First-principles data

HSE06+SOC run on Zn2SeS (P-4m2), holes finished: thermopower at 600 K for a doping level of 1e+18 cm⁻³ = 615 uV/K, thermopower at 600 K for a doping level of 1e+19 cm⁻³ = 418 uV/K, thermopower at 600 K for a doping level of 1e+20 cm⁻³ = 236 uV/K, thermopower at 600 K for a doping level of 1e+21 cm⁻³ = 102 uV/K
HSE06+SOC run on Ag2GeSeS2 (Cmc2_1), holes finished: thermopower at 600 K for a doping level of 1e+18 cm⁻³ = 672 uV/K, thermopower at 600 K for a doping level of 1e+19 cm⁻³ = 474 uV/K, thermopower at 600 K for a doping level of 1e+20 cm⁻³ = 282 uV/K, thermopower at 600 K for a doping level of 1e+21 cm⁻³ = 120 uV/K
HSE06+SOC run on delafossite CuYO2 (R-3m), conduction electrons finished: thermopower at 600 K for a doping level of 1e+18 cm⁻³ = -644 uV/K, thermopower at 600 K for a doping level of 1e+19 cm⁻³ = -446 uV/K, thermopower at 600 K for a doping level of 1e+20 cm⁻³ = -253 uV/K, thermopower at 600 K for a doping level of 1e+21 cm⁻³ = -96 uV/K
r2SCAN+SOC run on antiperovskite PbYb3O, holes (remark: The undoped crystal's own electrons and holes change the coefficient by 10 μV/K or more up to 10²¹ per cm³ at 300 K, up to 10²¹ at 600 K and up to 10²¹ at 900 K, and the second set's often at heavier doping and lower temperature too. Those values, of which some even have their sign reversed, hang on the overlap, and on giving electrons and holes the same relaxation time. r2SCAN can close a real gap; The holes are so heavy that they may hop rather than move in bands, which the calculation assumes) finished: thermopower at 600 K for a doping level of 1e+18 cm⁻³ = -82 uV/K, thermopower at 600 K for a doping level of 1e+19 cm⁻³ = -82 uV/K, thermopower at 600 K for a doping level of 1e+20 cm⁻³ = -83 uV/K, thermopower at 600 K for a doping level of 1e+21 cm⁻³ = -87 uV/K
r2SCAN+SOC run on BaPd2As2 (P4/mmm), holes (remark: The undoped crystal's own electrons and holes change the coefficient by 10 μV/K or more up to 10²¹ per cm³ at 300 K, up to 10²¹ at 600 K and up to 10²¹ at 900 K, and the second set's often at heavier doping and lower temperature too. Those values, of which some even have their sign reversed, hang on the overlap, and on giving electrons and holes the same relaxation time. r2SCAN can close a real gap) finished: thermopower at 600 K for a doping level of 1e+18 cm⁻³ = -12 uV/K, thermopower at 600 K for a doping level of 1e+19 cm⁻³ = -13 uV/K, thermopower at 600 K for a doping level of 1e+20 cm⁻³ = -13 uV/K, thermopower at 600 K for a doping level of 1e+21 cm⁻³ = -16 uV/K
r2SCAN+SOC run on AlF3 (P4/mbm), electrons finished: thermopower at 600 K for a doping level of 1e+18 cm⁻³ = -509 uV/K, thermopower at 600 K for a doping level of 1e+19 cm⁻³ = -313 uV/K, thermopower at 600 K for a doping level of 1e+20 cm⁻³ = -138 uV/K
r2SCAN+SOC run on GeB4O7 (Pmn2_1), conduction electrons finished: thermopower at 600 K for a doping level of 1e+18 cm⁻³ = -570 uV/K, thermopower at 600 K for a doping level of 1e+19 cm⁻³ = -372 uV/K, thermopower at 600 K for a doping level of 1e+20 cm⁻³ = -185 uV/K, thermopower at 600 K for a doping level of 1e+21 cm⁻³ = -51 uV/K
HSE06+SOC run on potassium monophosphide (P2_12_12_1), holes finished: thermopower at 600 K for a doping level of 1e+18 cm⁻³ = 670 uV/K, thermopower at 600 K for a doping level of 1e+19 cm⁻³ = 472 uV/K, thermopower at 600 K for a doping level of 1e+20 cm⁻³ = 279 uV/K, thermopower at 600 K for a doping level of 1e+21 cm⁻³ = 127 uV/K
HSE06+SOC run on ZnAu2O4 (I41/a), holes finished: thermopower at 600 K for a doping level of 1e+18 cm⁻³ = 764 uV/K, thermopower at 600 K for a doping level of 1e+19 cm⁻³ = 566 uV/K, thermopower at 600 K for a doping level of 1e+20 cm⁻³ = 367 uV/K, thermopower at 600 K for a doping level of 1e+21 cm⁻³ = 169 uV/K
r2SCAN+SOC run on rubidium tetrachloroaurate (C2/c), conduction electrons (remark: The electrons are so heavy that they may hop rather than move in bands, which the calculation assumes) finished: thermopower at 600 K for a doping level of 1e+18 cm⁻³ = -800 uV/K, thermopower at 600 K for a doping level of 1e+19 cm⁻³ = -602 uV/K, thermopower at 600 K for a doping level of 1e+20 cm⁻³ = -403 uV/K, thermopower at 600 K for a doping level of 1e+21 cm⁻³ = -199 uV/K
HSE06+SOC run on AlBeNa4Si4O12Cl (I-4), holes (remark: The holes are so heavy that they may hop rather than move in bands, which the calculation assumes) finished: thermopower at 600 K for a doping level of 1e+18 cm⁻³ = 814 uV/K, thermopower at 600 K for a doping level of 1e+19 cm⁻³ = 616 uV/K, thermopower at 600 K for a doping level of 1e+20 cm⁻³ = 417 uV/K, thermopower at 600 K for a doping level of 1e+21 cm⁻³ = 215 uV/K
HSE06+SOC run on AgYP2S6 (P-31c), conduction electrons finished: thermopower at 600 K for a doping level of 1e+18 cm⁻³ = -714 uV/K, thermopower at 600 K for a doping level of 1e+19 cm⁻³ = -516 uV/K, thermopower at 600 K for a doping level of 1e+20 cm⁻³ = -317 uV/K, thermopower at 600 K for a doping level of 1e+21 cm⁻³ = -119 uV/K